IrRh$_{8}$ (space group I4/mmm, #139), at 4 gigapascals / PBEsol+DMFT / Sommerfeld parameter γ: 29.655 mJ/(mol K²)